crystal & symmetry & theory & volume of the unit cell [Å³] & number of formula units Z & volume per atom [Å³] \\
\hline
Ag2ScGaSe4 & I-4 & WC & 409.0 & 2 & 25.56 \\